{"formula": "In₂ZnGeN₄", "sg": "Pmn2₁", "case": "temperature: 600, bands: hse06, carriers: electrons, doping: 19", "xc": "AMSET without the carriers' screening of phonons (r2SCAN's bands fitted to HSE06's, with spin-orbit coupling)", "μ_e (AMSET, 600 K) [cm²/(V s)]": 219, "AMSET electron mobility along the second-best axis at 600 K [cm²/(V s)]": 217, "POP share of the total electron scattering rate at 600 K (pure crystal) [%]": 93, "polar optical phonon scattering rate of electrons in the pure crystal at 600 K [per ps]": 45.8, "μ_e (n = 10¹⁹ cm⁻³, 600 K, AMSET) [cm²/(V s)]": 126, "n-type electrical conductivity from AMSET at a carrier density of 10¹⁹ cm⁻³ and T = 600 K [S/cm]": 202}
{"formula": "Sr3CaBi2", "sg": "Ibam", "xc": "r2SCAN+rVV10", "volume [A^3/atom]": 37.0}
{"formula": "ErPdAs", "sg": "Pnma", "case": "dilute Si solute", "xc": "DFT-r2SCAN", "remark": "it replaces As", "heat of solution ΔH_sol at the solubility limit [eV]": 1.54, "volume difference relative to the pure host [Å³ per solute atom]": -0.9}
{"formula": "SiO₂(100) (P4₁2₁2)/tetragonal RbN₃(112) interface", "xc": "r2SCAN+rVV10", "closest atomic contact across the interface [Å]": 1.76}
{"formula": "Ni₂Hf₂Sb", "sg": "P4/mbm", "xc": "DFT-r2SCAN", "absorptive part of the interband relative permittivity at 0.5 eV": 23, "absorptive part of the interband relative permittivity at 0.75 eV": 38, "absorptive part of the interband relative permittivity at 1 eV": 56, "absorptive part of the interband relative permittivity at 1.25 eV": 43, "absorptive part of the interband relative permittivity at 1.5 eV": 28, "absorptive part of the interband relative permittivity at 2 eV": 23}
{"formula": "IrSiP", "sg": "Pmn21", "xc": "DFT-r2SCAN", "compression modulus [GPa]": 202}
{"formula": "chalcopyrite CdGeP₂", "sg": "I-42d", "case": "(001) biaxial strain, ε = +0.5%", "xc": "DFT-HSE06", "remark": "without LO-TO splitting", "ω_max(Γ) [cm-1]": 391}
{"formula": "CdGa4P4Se", "sg": "R3m", "case": "on the lattice of CdGa4As4Se", "xc": "DFT-PBEsol", "conduction-band effective mass [m_e]": 0.05}
{"formula": "CaAg7Zn5", "sg": "Imm2", "xc": "DFT-r2SCAN", "first-neighbor distance r(Zn–Zn) [Å]": 2.59, "d_NN(Ag–Zn) [Å]": 2.66, "first-neighbor distance r(Ag–Ag) [Å]": 2.80, "d_NN(Ca–Ag) [Å]": 3.21}
{"formula": "Ba2OSe", "sg": "P4/nmm", "xc": "r2SCAN+rVV10 with the gap of HSE06, with independent particles", "imaginary part of the film's refractive index at 193 nm": 1.32, "film RI at 193 nm": 2.10}
{"formula": "SnMgTeO₆", "sg": "P-31c", "case": "T = 300 K", "xc": "DFT-r2SCAN", "frequency below which phonons contribute 50% of κ_L in 100 nm grains [cm-1]": 103, "frequency below which phonons contribute 90% of κ_L in 100 nm grains [cm-1]": 257}
{"formula": "RbClO3", "sg": "R3m", "xc": "DFT-HSE06", "theoretical minimum direct band gap [eV]": 6.88, "theoretical fundamental gap including spin–orbit effects [eV]": 6.87}
{"formula": "Fe₄MoV₅", "sg": "P4/mmm", "xc": "DFT-r2SCAN", "remark": "doubtful", "density of states N(E) averaged over approximately E_F ± 0.2 eV [states/eV per atom]": 0.711, "DOS spin polarization near E_F [%]": 13.51, "largest single-site spin moment (m_max) [μB]": 2.595, "M_orb for the most magnetic atomic species [μB]": 0.046}
{"formula": "LiNaCO₃", "sg": "P-62m", "xc": "DFT-r2SCAN", "powder d_eff [pm/V]": 0.34, "largest second-harmonic generation d coefficient for all-parallel polarisations [pm/V]": 0.49, "Miller's delta [pm/V]": 0.178}
{"formula": "CdNa₄O₃", "sg": "Imm2", "xc": "DFT-r2SCAN", "high-frequency dielectric constant ε_∞ (r2SCAN)": 3.34}
{"formula": "Y(0001)/1L-MoSi₂N₄ contact", "xc": "r2SCAN+rVV10", "unrelaxed work of separation W_sep [J m⁻²]": 0.773, "sheet-to-surface distance [Å]": 2.51, "work function Φ of the contact [eV]": 3.17, "vacuum level change (sheet-covered minus bare surface) [eV]": 0.132}